Calculated properties

Crystal; Space group; System; Theory; Remark; Result
InLa14Sn; P4/mmm; neutral native indium interstitial, pure-element reservoirs, 32-atom supercell; vdW-DF2; doubtful: it includes the strain energy of another functional's geometry; E_form 1.42 eV
LuGaO3; P63cm; -; PBE0; -; ΔE_f -2.85 eV per atom
Ca2Ni3Ge2; C2/m; -; DFT (r2SCAN); -; "NN Ni–Ge separation 2.31 angstrom; NN Ca–Ge separation 2.98 angstrom"
Cu2InO6Ru; P-1; -; r2SCAN shifted to the HSE06 gap; -; "theoretical absorption onset relative to the band gap 0.40 eV; direct absorption onset at α = 10 μm⁻¹ 2.49 eV; α_direct at λ = 589 nm 0.00 per μm; maximum theoretical PV efficiency for a 0.5-micrometer-thick absorber (direct absorption only) 13.6 %"